Simulation summary

## Zn0.7La0.3O0.84N0.21 in contact with 4H-SiC
dielectric-dependent PBE0 results
remark: a learned potential made the glass
computed Eg (insulator): 3.027 eV

## AuLaSnZn2 [I4mm, #107], on the lattice of SrAuZn2Sn
r²SCAN results
ρλ along the c-axis: 17.64 10⁻¹⁶ Ω m²

## Ca2HfK3O6 [C2/m, #12]
r²SCAN results
density of states at the Fermi energy including spin-orbit interaction: 0.72 per eV per atom
E_coh (SOC): 5.07 eV/atom

## O6SnWZn [Pbcn, #60]
r2SCANh results
E_form: -2.03 eV/atom